Calculated properties

1. Ru2TaSn (space group I4/mmm): DFT-r2SCAN ρ × λ (worst axis) 97.0 ×10⁻¹⁶ Ω m²
2. La3Ir2 (space group R-3c, no. 167): DFT-r2SCAN ρ × λ (worst axis) 34.8 ×10⁻¹⁶ Ω m²
3. CuAu3In (space group Pmmn, no. 59): DFT-r2SCAN ρ × λ (worst axis) 14.3 ×10⁻¹⁶ Ω m²
4. ScTi3 (space group P63/mmc, no. 194): DFT-r2SCAN ρ × λ (worst axis) 17.5 ×10⁻¹⁶ Ω m², current spin polarisation P 2 %
5. Sr2Au4In3Ga (space group P-4m2, no. 115): DFT-r2SCAN ρ × λ (worst axis) 36.5 ×10⁻¹⁶ Ω m²
6. ZrTi2Ga (space group P4/mmm): DFT-r2SCAN ρ × λ (worst axis) 33.5 ×10⁻¹⁶ Ω m²
7. PdPt3 (space group I4/mmm, no. 139): DFT-r2SCAN ρ × λ (worst axis) 6.03 ×10⁻¹⁶ Ω m², current spin polarisation P 0.0 %
8. Zr2Pd9Ge (space group P4/mmm, no. 123): DFT-r2SCAN ρ × λ (worst axis) 124 ×10⁻¹⁶ Ω m²